monoclinic hafnium tetrafluoride, at 300 K; r2SCAN meta-GGA; third-order force as a percentage of the second-order force for classical thermal displacements 14; percentage of the inverse lifetime of heat-carrying phonons due to four-phonon collisions 9; percent of lattice heat conduction due to interband phonon tunneling 27
orthorhombic SrThBr6 (space group Pmma), strontium vacancy, in the growth that favours it most; r²SCAN+rVV10 with HSE06 band edges; charge-state 0 formation energy (EF at the VB maximum) 3.07 eV; charge-state -1 formation energy (EF at the VB maximum) 3.86 eV; charge-state -2 formation energy (EF at the VB maximum) 5.24 eV
monoclinic IrSeSO8 (space group Cm); HLE16; total magnetic moment per atom 0.09 μB/atom
CrPO4 (space group C2/m); r2SCAN meta-GGA; bulk elastic modulus 182 GPa